When β-molybdenum digermanide (T/K = 600) is calculated with DFT (r2SCAN), the median free path (heat carriers) is 11 nm, the median speed (heat carriers) is 2.6 km/s and the median lifetime (heat carriers) is 5.2 ps.
When In₃Ga₄As₇ (R3m) is calculated with PET-OMat-S+D3(BJ) (machine-learned potential), the shear modulus (Hill average) is 29.12 GPa, the Young's modulus (Hill average) is 75.11 GPa, the elastic constant C11 is 102.7 GPa, the elastic constant C12 is 39.52 GPa, the elastic constant C13 is 33.13 GPa and the elastic constant C33 is 118.7 GPa.
When Cs₃OAt (P6₃/mmc) is calculated with hybrid DFT (HSE06), the calculated band gap is 2.5 eV.
When GdCu3O3 (R-3c) is calculated with DFT (r2SCAN), the density is 6.53 g/cm³, the energy above competing phases is 118 meV/atom and the cohesive energy is 5.00 eV/atom.
When Ba3YPt2O9 (P-3m1) is calculated with DFT (r2SCAN), the magnetisation is 0.055 T and the spin polarisation at Fermi level is -91 %.
When a germanium self-interstitial in ordered Sn₀.₅Ge₀.₅Te (R3m) (defect formation energy minimized over growth conditions) is calculated with r2SCAN+rVV10 with HSE06 band edges (remark: further charges may be stable), the formation energy with Fermi level at valence band top (charge +2) is 1.60 eV, the formation energy with Fermi level at valence band top (charge +1) is 1.51 eV and the formation energy with Fermi level at valence band top (charge 0) is 0.83 eV.
When Ti₆GaAs₂ (P-62m) is calculated with DFT (PBEsol), the lowest optical phonon at the zone centre (negative if imaginary) is 117.7 cm⁻¹.
When C₁₈H₂₈Br₂ (P-1) is calculated with r2SCAN+rVV10 shifted to the HSE06 gap, the onset of direct absorption at 1 per μm is 5.04 eV, the calculated onset above band gap is 0.02 eV, the onset of direct absorption at 10 per μm is 5.04 eV, the direct absorption at 589 nm is 0.00 per μm and the efficiency of an ideal solar cell 0.5 μm thick by direct absorption is 0.0 %.
We ran r2SCAN+rVV10 on C₁₅H₁₈O₂ (P-1) and found that its mean Bader basin volume (C) is 10.1 Å³, its mean Bader basin volume (H) is 6.4 Å³ and its mean Bader basin volume (O) is 17.5 Å³.
When Rh₂P(111) [Fm-3m]/Cu(111) [Fm-3m] is calculated with r2SCAN+rVV10, the work of separation is 2.69 J/m², the shortest distance across is 2.44 Å and the contact potential is -0.250 eV.
When arsenic on the indium site in a-In₀.₁₄₂₉Ga₀.₁₄₂₉Zn₀.₁₄₂₉O₀.₅₇₁₄ (averaged over sites) is calculated with hybrid DFT (HSE06) (remark: this method missed its lab check; a learned potential made the glass), the vertical level above valence band (charge +1 to +2) is 0.57 eV, the vertical level below conduction band (charge +1 to +2) is 2.12 eV, the vertical level above valence band (charge 0 to +1) is 0.30 eV and the vertical level below conduction band (charge 0 to +1) is 2.42 eV.
We ran r2SCAN+rVV10 on 119Sn Mössbauer spectroscopy of Sn₃SbTe₄ (I4/mmm) and found that its mean isomer shift against CaSnO3 or SnO2 is 3.43 mm/s.
When NiAs-type PtSn (P63/mmc) is calculated with DFT (r2SCAN), the electron phonon coupling lambda is 0.37, the three lowest branches share of lambda is 51 %, the superconducting temperature is 0.00 K, the superconducting temperature anisotropic is 0.12 K, the Sommerfeld coefficient with phonon enhancement is 2.2 mJ/(K² mol of formula units) and the states of both spins at Fermi level is 0.34 per eV per atom. As measured, it has a superconducting temperature of 0.37 K (B8_1).
When Y₄Rh₂IrCu (P4/mmm) is calculated with DFT (r2SCAN), the interband ε2 (0.5 eV) is 88, the interband ε2 (0.75 eV) is 48, the interband ε2 (1 eV) is 26, the interband ε2 (1.25 eV) is 18, the interband ε2 (1.5 eV) is 14 and the interband ε2 (2 eV) is 8.6.
When Sr₂CoReO₆ (P2₁/c) is calculated with r2SCAN+U, the nearest neighbours (Re–O) is 1.89 Å, the nearest neighbours (Co–O) is 2.06 Å and the nearest neighbours (Sr–O) is 2.54 Å.
When Co on C's site in 4H-SiC (P63mc) (site 2a at 0 0 0.19) is calculated with DD-RSH-CAM (remark: further charges may be stable), the transition level above valence band (+3/+2) is 0.71 eV, the transition level below conduction band (+3/+2) is 2.64 eV and the transition level above valence band (0/-1) is 2.88 eV.
When TiSnO₃ (P6₃22) is calculated with r2SCAN+rVV10, the shear modulus is 30 GPa and the Young's modulus is 73 GPa.
We ran DFT (r2SCAN) on FeZn₁₃(001) (C2/m) (top layer half a plane of Zn, then Zn and 2 Zn) and found that its surface energy is 1.1 J/m2.
When InGaSSe (P6₃mc) is calculated with optB88-vdW (remark: doubtful: it includes the strain energy of another functional's geometry), the energy of formation is -0.6 eV/atom.
When Ti₈Ni₃Pd (P4/mmm) is calculated with DFT (r2SCAN), the permittivity at 633 nm (ε1) is -3.7 and the permittivity at 633 nm (ε2) is 24.
When NaSn₃P₃ (Pmc2₁) is calculated with r2SCAN+rVV10, the mean Bader basin volume (Na) is 10.0 Å³, the mean Bader basin volume (Sn) is 26.8 Å³ and the mean Bader basin volume (P) is 31.3 Å³.
We ran DFT (PBEsol) on Au₄Te₂SeS (Cm) and found that its mean distance from S to its 4 nearest neighbours is 2.582 Å and its mean distance from Se to its 4 nearest neighbours is 2.689 Å.
We ran DFT (r2SCAN) on NiRuGa₂(100) (P4/mmm) (top layer NiGa, then RuGa) and found that its work function is 5.0 eV.
We ran r2SCAN+U on Zn₂FeCr₃O₈ (R-3m) and found that its shear modulus is 77.3 GPa, its Young's modulus is 205 GPa, its Poisson ratio is 0.32, its density is 5.35 g/cm³, its hydrostatic bulk modulus is 195 GPa and its universal anisotropy index is 0.26.
We ran hybrid DFT (HSE06) on LiIrF5 (C2/c) and found that its calculated least direct gap is 2.31 eV.
We ran DFT (r2SCAN) on a neutral Ca vacancy in Ca4Al6O13 (I-43m) (Ca-rich) and found that its unrelaxed formation energy is 11.13 eV and its change of net moment is 2 μB.
We ran DFT (r2SCAN) on TbZn3As3 (P63/mmc) (remark: 4f levels left out) and found that its calculated band gap is 0.4 eV.
We ran HSE12s on Pt₄Rh₆LiAu (I4/mmm) and found that its density of states within about 0.4 eV of the Fermi level is 0.934 states/eV per atom.
When La₂RhGe₆ (P-3m1) is calculated with DFT (r2SCAN), the field gradient Vzz (Ge) is -7.80 ×10²¹ V/m², the field gradient's asymmetry (Ge) is 0.73, the quadrupole coupling size (Ge) is 37.0 MHz and the highest NQR line (Ge) is 5.89 MHz.
When TmCo4B4 (P42/nmc) is calculated with DFT (r2SCAN), the quadrupole coupling size (B) is 0.545 MHz and the highest NQR line (B) is 0.282 MHz.
We ran DFT (r2SCAN) on KAcCuO3 (C2/m) and found that its distance to the next valence band of its spin is 0.00 eV.
We ran DFT (r2SCAN) on K₃AgMg₂F₉ (C2/m) and found that its Curie Weiss temperature is -11 K.